Within r2SCAN, Li3Ce3US8 (R-3m) is found to have a unit-cell volume (hexagonal axes, 45 atoms) of 1080 Å³.